According to r²SCAN, DyScGe (I4/mmm) (remark: 4f moments left out) has a net spin moment of 0.3 Bohr magnetons per atom.

At the rVV10 level, a two-dimensional (2D) nanosheet of In₃AlGa₂Se₆ (+2.4% in-plane biaxial strain) (remark: doubtful) shows an ionization energy of 6.0 eV.

According to GGA-PBEsol, Hf3WAl2C2 (P3m1) has a ΔHf of -0.6 eV/atom.

According to r²SCAN, Fe₄Rh (R3̄m) has a density of 8.70 g/cm3, a cohesive energy of 4.94 eV/atom and a density of states at the Fermi energy of 0.385 per eV per atom.